{"formula": "MgY5Sc4", "sg": "P4/mmm", "case": "(110) surface, 9.7 Å film", "xc": "HISS", "remark": "doubtful: it includes the strain energy of another functional's geometry", "E_surf [J/m2]": 1.06}
{"formula": "K2AgBaBr5", "sg": "Cmc21", "xc": "r2SCAN+rVV10", "mean atoms-in-molecules (AIM) basin volume for K [Å^3]": 22.4, "mean atoms-in-molecules (AIM) basin volume for Ag [Å^3]": 23.9, "mean atoms-in-molecules (AIM) basin volume for Ba [Å^3]": 27.6, "mean atoms-in-molecules (AIM) basin volume for Br [Å^3]": 40.8}
{"formula": "monoclinic Na2Cr2O7·2H2O", "sg": "P2_1", "xc": "r2SCAN with spin–orbit coupling", "VB spin splitting [meV]": 0.00, "conduction-band spin splitting Δc [meV]": 0.00}
{"formula": "monoclinic Cr3FeAs4", "sg": "P2/m", "xc": "DFT (r2SCAN)", "shear modulus [GPa]": 57.4, "modulus of elasticity in tension [GPa]": 144, "Poisson's ratio": 0.26, "crystal density [g/cm3]": 6.38, "bulk modulus of elasticity [GPa]": 99.3, "universal anisotropy factor AU": 0.65}
{"formula": "(001) orthorhombic ThCoGe2 surface", "sg": "Cmcm", "case": "ISPIN = 1", "xc": "DFT (r2SCAN)", "E_surf [J/m2]": 1.30}
{"formula": "hexagonal Zr3Ta3FeGa2", "sg": "P-62m", "xc": "DFT (r2SCAN)", "spectral reflectance R(λ) at 450 nm [%]": 48, "spectral reflectance R(λ) at 550 nm [%]": 51, "spectral reflectance R(λ) at 633 nm [%]": 55, "spectral reflectance R(λ) at 650 nm [%]": 57}
{"formula": "orthorhombic Fe6AlB2", "sg": "Immm", "xc": "DFT (r2SCAN)", "K0 [GPa]": 181}
{"formula": "tetragonal HfZr2Ni9", "sg": "P4/mmm", "xc": "DFT (r2SCAN)", "density of states at the Fermi level [per eV per atom]": 0.25}
{"formula": "tetragonal Mg14ZnFeO16", "sg": "P4/mmm", "xc": "r2SCAN+U", "minimum Mg–O interatomic distance [angstrom]": 2.06, "minimum Fe–O interatomic distance [angstrom]": 2.10, "minimum Zn–O interatomic distance [angstrom]": 2.10}
{"formula": "hexagonal RbCa(CO3)F", "sg": "P-62m", "xc": "DFT (r2SCAN)", "formation energy relative to the convex hull [meV atom⁻¹]": 0.0, "atomization energy per atom [eV per atom]": 5.46, "crystal density [g/cm3]": 3.16}
{"formula": "corundum-type Mg4Ta2O9", "case": "O self-interstitial (O_i)", "xc": "hybrid DFT (HSE06)", "(2+/4+) transition level above the valence band [eV]": 0.26, "(2+/4+) transition level below the conduction band [eV]": 5.78, "(+/2+) double donor level above the valence band [eV]": 0.75, "(+/2+) double donor level below the conduction band [eV]": 5.29, "(0/+) donor level above the valence band [eV]": 0.94, "(0/+) donor level below the conduction band [eV]": 5.10}
{"formula": "triclinic Li4Mn3Sb(PO4)4", "sg": "P1", "xc": "r2SCAN+U", "conduction-band density-of-states effective mass [mₑ]": 5.2, "effective DOS Nc (T = 300 K) [cm^-3]": 3e+20, "energy of the next same-spin conduction band above the lowest conduction band [eV]": 1.52, "energy separation to the opposite-spin conduction band minimum [eV]": 1.20, "effective hole mass [mₑ]": 7.9, "mh* (DOS) [mₑ]": 4.0}
{"formula": "BaTaSbO6", "sg": "P-31c", "case": "at 300 K", "xc": "DFT (r2SCAN)", "median vg (heat carriers, highest-κ direction) [km s⁻¹]": 2.1, "median lifetime of the phonons responsible for heat conduction along the easiest heat-flow direction [ps]": 9.4}
{"formula": "La2Pd2Si", "sg": "C2/c", "xc": "DFT (r2SCAN)", "lanthanum electric field gradient (Vzz) [×10²¹ V/m²]": 8.57, "EFG asymmetry parameter η at the La site": 0.61, "magnitude of e²qQ/h at the La site [MHz]": 42.7, "highest-frequency La NQR line [MHz]": 8.78, "palladium electric field gradient (Vzz) [×10²¹ V/m²]": 22.2, "EFG asymmetry parameter η at the Pd site": 0.09}
{"formula": "monoclinic Pb2O(SO4)", "sg": "C2/m", "xc": "hybrid DFT (HSE06)", "net magnetization [Bohr magnetons per atom]": 0.00}
{"formula": "monoclinic Bi2W3O10(TeO3)2", "sg": "C2/c", "case": "temperature: 600 K", "xc": "DFT (r2SCAN)", "cubic force at classical thermal amplitudes (% of harmonic)": 20, "percent of heat-carrying phonon scattering due to four-phonon processes": 20, "off-diagonal contribution to lattice thermal conductivity in percent": 68}
{"formula": "monoclinic BaZrWN4", "sg": "P2_1/m", "xc": "DFT (r2SCAN)", "avg. Bader charge (Ba) [e]": 1.52, "avg. Bader charge (Zr) [e]": 2.37, "avg. Bader charge (W) [e]": 2.33, "avg. Bader charge (N) [e]": -1.56}
{"formula": "trigonal LaInAlGe2", "sg": "P3m1", "xc": "WC", "formation enthalpy [eV per atom]": -0.42}
{"formula": "monoclinic HgGa4As4Se", "sg": "Cm", "xc": "HSE06+D3", "volume [A^3/atom]": 23.1}
{"formula": "tetragonal EuPtGe3", "sg": "I4mm", "xc": "DFT (r2SCAN)", "imaginary part of the relative permittivity at 633 nm": 19}
{"formula": "hexagonal Ti3Co2Sn3", "sg": "P-62m", "xc": "DFT (r2SCAN)", "volume [A^3/atom]": 16.9}
{"formula": "trigonal PtAgBi2", "sg": "P-3m1", "case": "Si incorporated on the Bi sublattice (Si_Bi), 1/18 substitution", "xc": "DFT (r2SCAN)", "mean dopant–neighbour distance over the 6 closest atoms [angstrom]": 2.563, "volumetric strain based on volume per atom [%]": -1.863}
{"formula": "orthorhombic Fe2Rh3Pt2", "sg": "Cmmm", "xc": "DFT (r2SCAN)", "ρλ along the worst axis [×10⁻¹⁶ Ω m²]": 32.8}
{"formula": "(010) orthorhombic MoInO4 surface", "sg": "Cmmm", "case": "13.6 Å thick film", "xc": "HISS", "net magnetization [Bohr magnetons per atom]": 0.17}